Computed values

We ran r²SCAN+rVV10 on CrO3 (P21/c) and found that its E_form is -1.6 eV atom⁻¹. In the lab, CrO3 (Ama2) shows a formation enthalpy of -579.45 kJ/mol, or -1.5014 eV/atom (298 K). When Pm-3m FeNi3(110) on R-3 CaMgC2O6(10-11) is calculated with r²SCAN+rVV10 (remark: this method failed a lab check: work of separation), the ideal work of separation (W_sep) is 0.77 J/m^2. When C at the O position in LaSb5O12 (No. 166) (Wyckoff position 18h (0.12, 0.88, 0.13), at the chemical potential limit most favourable to the defect) is calculated with r²SCAN with HSE06 band edges, the formation energy in the +2 charge state with the Fermi level at the valence band maximum is 1.53 eV, the formation energy in the +1 charge state with the Fermi level at the valence band maximum is 3.76 eV, the formation energy in the -1 charge state with the Fermi level at the valence band maximum is 8.59 eV and the formation energy in the -2 charge state with the Fermi level at the valence band maximum is 12.16 eV. When ErMoO4F (No. 14) (absolute temperature 600 K) is calculated with r2SCAN, the third- to second-order force ratio F3/F2 in percent at classical thermal displacements is 20, the four-phonon scattering as a percentage of all scattering of heat-carrying phonons is 26 and the percentage of lattice thermal conductivity from wave-like tunnelling is 33. We ran HSE06 on AgIn8Ga7Al16O48 (No. 3) (spin-restricted) and found that its density is 4.85 g/cc. We ran r2SCAN on Pd2Au2Zn7 (No. 12) and found that its imaginary part of the dielectric constant due to interband transitions at 0.5 eV is 65, its imaginary part of the dielectric constant due to interband transitions at 0.75 eV is 51, its imaginary part of the dielectric constant due to interband transitions at 1 eV is 54, its imaginary part of the dielectric constant due to interband transitions at 1.25 eV is 34, its imaginary part of the dielectric constant due to interband transitions at 1.5 eV is 25 and its imaginary part of the dielectric constant due to interband transitions at 2 eV is 14. When the (001) surface of Ho2Al3Si2 (No. 12) is calculated with r2SCAN, the work function is 3.8 eV. When Mn at the Ta position in TaSi2 (tantalum disilicide) (No. 151) (1 out of 9) is calculated with PBEsol, the density of electronic states g(E) within roughly 0.4 eV on either side of the Fermi level is 0.318 states/eV per atom. When La2CoO5 (No. 62) is calculated with r²SCAN+U, the mean atoms-in-molecules (AIM) charge on La is 2.17 e, the mean atoms-in-molecules (AIM) charge on Co is 1.67 e and the mean atoms-in-molecules (AIM) charge on O is -1.20 e. When K2Li2HfS4 (No. 12) (+2.25% [010]/[001] shear strain) is calculated with HSE06, the calculated VBM–CBM gap is 2.5 eV. We ran HSE06 on YNiAs (No. 186) (in the unit cell of YPdAs) (remark: doubtful) and found that its lowest zone-center optical phonon frequency (negative if imaginary) is 25.13 cm-1. We ran r2SCAN on LaMnNi2 (R-3m) and found that its ε′(633 nm) is -2.1 and its imaginary dielectric function ε2(633 nm) is 21. When Ca3AlP3 (No. 64) is calculated with r2SCAN, the b-axis electron effective mass is 0.55 m_e, the electron effective mass along c is 0.57 m_e and the me*[100] is 0.86 m_e. When RhIn2Sn (Cmcm) is calculated with r2SCAN, the number of electrons in occupied 5s states per Sn atom is 1.5, the Sn 5s-band center vs. EF (occupied states) is -7.09 eV, the number of electrons in occupied 5p states per Sn atom is 2.2 and the Sn 5p-band center vs. EF (occupied states) is -3.63 eV. We ran AFQMC on cohesion (against r²SCAN) on antiperovskite Sr3SbN (No. 221) and found that its cohesive energy correction ΔE_coh from AFQMC is -0.09 eV atom⁻¹. We ran r2SCAN on Ag3ZnCl6 (No. 36) and found that its energy above the convex hull is 40 meV per atom, its cohesive energy is 2.60 eV atom⁻¹ and its density is 4.26 g/cc. When C10H18N2O3 (No. 4) is calculated with r2SCAN, the non-SOC r2SCAN band gap is 5.23 eV. When ilmenite NiTiO3 (R-3) (+1.5% uniaxial strain along [1-100]) is calculated with rigid-ion Morse (force field) (remark: not the ground state), the lowest zone-center optical phonon frequency (negative if imaginary) is 156.9 cm-1. We ran r2SCAN on ZrPtSn (F-43m) and found that its V/N is 22 A^3/atom. When Zr3Pd4Bi3As (No. 23) is calculated with PET-OMAD-S (machine-learned potential), the V/N is 23 A^3/atom. When Cs6TaP4 (No. 186) is calculated with r²SCAN+rVV10, the DOS at EF with SOC is 0.67 per eV per atom. When RbTl4Cl5 (Immm) is calculated with r²SCAN+rVV10, the electron effective mass is 0.62 m_e. We ran r²SCAN with spin–orbit coupling on conduction-band electrons in VO2F (vanadium dioxyfluoride) (No. 62) and found that its maximum PF/τ at 300 K is 8.6 ×10¹⁰ W/(m K² s), its maximum PF/τ at 600 K is 13 ×10¹⁰ W/(m K² s) and its maximum PF/τ at 900 K is 12 ×10¹⁰ W/(m K² s). When the Si–F complex (Si_Ga–F_i) in InGaZnO4 (IGZO) (No. 10) (long-range-ordered alloy) is calculated with PBE0 (remark: Si_Ga–F_i can rearrange into a lower defect; F_i can rearrange into a lower defect), the pairing energy (> 0 is attractive) for (Si_Ga–F_i) (q = +1) formed from Si_Ga (q = +1) + F_i (q = 0) is 0.02 eV. When free holes in Sr2V2O7 (strontium pyrovanadate) (No. 12) is calculated with r²SCAN with spin–orbit coupling, the Seebeck coefficient α for a doping density of 1e+18/cm³ at 600 K is 772 μV/K, the Seebeck coefficient α for a doping density of 1e+19/cm³ at 600 K is 574 μV/K, the Seebeck coefficient α for a doping density of 1e+20/cm³ at 600 K is 377 μV/K and the Seebeck coefficient α for a doping density of 1e+21/cm³ at 600 K is 190 μV/K. We ran r2SCAN on Sc2IrO6 (No. 136) and found that its specific heat (300 K) is 0.452 J g⁻¹ K⁻¹. We ran r2SCAN on Sc4Hf2Zr (Immm) and found that its μ_Hf is -0.05 μ_B. When Mn7HfO12 (No. 205) is calculated with r²SCAN+U, the largest local moment is 3.89 μ_B, the magnetisation μ0M is 1.51 T, the magnitude of the spin polarisation P at the Fermi energy is 100 % and the energy by which FM order is favored over the best competing order is 4 meV per magnetic atom. When NaBeAlAs2 (P3m1) (temperature: 300) is calculated with Boltzmann equation in PET-MAD, on a structure that the potential relaxed and DFT didn't, the phonon ⟨Γ/ω⟩ at 300 K (MLIP, BTE) is 27.19 %. We ran r²SCAN+rVV10 on Sr2Au2BiSb (No. 187) and found that its V/N is 29 A^3/atom. We ran r²SCAN+rVV10 with HSE06 band edges on a TiNBr/HgI2 heterobilayer (remark: this method failed a lab check: barrier for holes) and found that its Ev(bottom layer) - Ev(top layer) is 0.470 eV. We ran r²SCAN+rVV10 on CsCrP2Se6S (No. 5) and found that its mean atoms-in-molecules (AIM) charge on Cs is 0.83 e, its mean atoms-in-molecules (AIM) charge on Cr is 1.27 e, its mean atoms-in-molecules (AIM) charge on P is 0.67 e, its mean atoms-in-molecules (AIM) charge on Se is -0.47 e and its mean atoms-in-molecules (AIM) charge on S is -0.60 e.